First-principles data

1. Al2CoCu in P4/mmm: PBEsol cell volume (4 atoms) 48.30 Å³
2. As2B7InP6 in P3m1: MACE-MPA-0 (machine-learned potential) cell volume (Z = 1) 222.4 Å³
3. HfMg2O6V2 in Pnma: r²SCAN+U unit cell volume (44 atoms) 473.9 Å³
4. ordered PbSi0.5Ge1.5 in Cm: SOGGA conventional cell volume (12 atoms) 326.3 Å³
5. BMnO4Ra in P21/m: r²SCAN+U+rVV10 volume of the unit cell (14 atoms) 193.3 Å³
6. indium monoxide (InO) in I4/mmm: PBEsol unit-cell volume 145.0 Å³, number of formula units Z 4
7. CaMnO6SrTi in Pc: r2SCAN volume of the conventional unit cell 221.4 Å³, number of atoms in the cell 20
8. OSn2Ti5Zr in Cm: PBEsol unit cell volume 293.9 Å³, number of atoms in the cell 18
9. As4HgIn4S in R3m: optB88-vdW cell volume (hexagonal axes) 886.9 Å³, number of formula units Z 3
10. CaIn3 in Pm-3m: r2SCAN unit-cell volume 102.6 Å³, number of formula units Z 1
11. Zr3Ta5N8 in Amm2: r²SCAN+SOC volume of the conventional unit cell 354.2 Å³, number of atoms in the cell 32
12. Ca8Mo7O28(BO3) in P1: r²SCAN+U unit cell volume (47 atoms) 616.6 Å³